DFT results

When SnSbO₂I (I4mm) is calculated with DFT-PBEsol, the conventional cell volume is 201.4 Å³ and the number of formula units Z is 2.